Computed values

Calculations on ordered AgCuAl2.5In1.5 [#42] with r²SCAN+SOC yield a mean atomic volume of 19.0 Å³/atom. With DFT (r2SCAN), we obtain for the Co–Ga antisite pair in CoGa2S4 [#82] (charge: 0) a formation energy of a close antisite pair of 0.27 eV. Calculations on holes in PtSO4 [#84] with r²SCAN with spin–orbit coupling yield a Seebeck coefficient at 900 K and a carrier concentration of 1e+18 cm⁻³ of 845 uV/K, a Seebeck coefficient at 900 K and a carrier concentration of 1e+19 cm⁻³ of 646 uV/K, a Seebeck coefficient at 900 K and a carrier concentration of 1e+20 cm⁻³ of 448 uV/K and a Seebeck coefficient at 900 K and a carrier concentration of 1e+21 cm⁻³ of 250 uV/K. Calculations on Ca2Pt3AgAl4 [#115] with DFT (r2SCAN) yield a real part ε_1 of the complex permittivity for 633 nm light of -14 and an imaginary part of the dielectric function at 633 nm of 11.